MACE-MPA-0+D3(BJ) (machine-learned potential) predicts that GaO6Sc3 in R3, #146 has a unit cell volume (hexagonal axes, Z = 3) of 359.2 Å³.
LDA gives cubic zinc sulfide a cell volume V (8 atoms) of 149.2 Å³.
r²SCAN gives Sn2Te3Zn in P-3m1, #164 a unit cell volume (6 atoms) of 175.1 Å³.
GGA-PBEsol predicts that Al5AsSe2Te2 in Immm, #71 has a unit cell volume of 423.4 Å³ and a number of formula units Z of 2.
r2SCAN+SOC predicts that IrNb6Pd in I4/mmm, #139 has a unit cell volume of 274.3 Å³ and a number of atoms in the cell of 16.
revPBE predicts that antiperovskite CInTi3 in Pm-3m, #221 has a unit cell volume (5 atoms) of 77.91 Å³.
r²SCAN gives Ga2Al2P3Bi in P3m1 a conventional cell volume of 183.2 Å³ and a number of atoms in the cell of 8.
GGA-PBEsol predicts that AuPt2Ti3 in P4/mmm, #123 has a cell volume (6 atoms) of 94.47 Å³.
r²SCAN gives Ba3MgTe2O9 in P-3m1 a unit cell volume (15 atoms) of 215.2 Å³ and a volume per atom of 14.35 Å³.
r²SCAN gives Tc2O3 in R-3c a volume of the unit cell (hexagonal axes) of 306.3 Å³, a number of atoms in the cell of 30 and a volume per atom of 10.21 Å³.
SevenNet-l3i5 (machine-learned potential) gives Ni6P4Zr in P-6m2, #187 a unit cell volume (Z = 1) of 132.4 Å³ and a volume per atom of 12.04 Å³.
GGA-PBEsol gives CdP8Sc in P-1, #2 a cell volume V of 194.5 Å³ and a number of formula units Z of 1.